Simulation summary

| Formula | Symmetry | Method | Result |
|---|---|---|---|
| PbAgSbS3 | P2_1/c, monoclinic | r2SCAN | shear modulus 13 GPa; Young's modulus 33 GPa |
| V2B3 on Ge(001) | - | r2SCAN | interface energy 1.91 J/m² |
| PbCa2O4 | Pbam, orthorhombic | r2SCAN | strongest infrared line 311 cm-1; strongest infrared line's intensity 1639 km/mol; total infrared intensity 4604 km/mol; highest polar longitudinal frequency 580 cm-1 |
| Be4Mg2SeTe5 | Cm | r2SCAN | volume 25.1 Å³/atom |